Simulation summary

With HSE06 hybrid DFT, we obtain for Mg<sub>2</sub>RaSe<sub>3</sub> in Immm a computed band gap of 2.65 eV.
Calculations on SrCaRh2Sn2 in Imma with HSE06 hybrid DFT yield a computed band gap of 0.00 eV.
With HSE06 hybrid DFT, we obtain for Cs2SnAs2O6 in P-3m1 a computed band gap of 3.70 eV.
With HSE06 hybrid DFT, we obtain for BiTeU in P4/nmm a computed band gap of 0.00 eV.
With HSE06 hybrid DFT, we obtain for LiAlMo<sub>2</sub>O<sub>8</sub> (lithium aluminum molybdate) in P-1 a computed band gap of 5.15 eV.
With PBE0, we obtain for B<sub>3</sub>NO<sub>10</sub>Pb<sub>3</sub> in Pnma a computed band gap of 5.30 eV.
With EV93, we obtain for the (11-20) face of C<sub>2</sub>GaZnZr<sub>4</sub> in P-6m2 (d<sub>slab</sub> = 4.9 Å) a computed band gap of 0.00 eV.
With HSE06 hybrid DFT, we obtain for a statistically disordered mixed crystal of Sc<sub>2</sub>Te<sub>1.125</sub>S<sub>1.875</sub> in Fddd a computed band gap of 1.11 eV.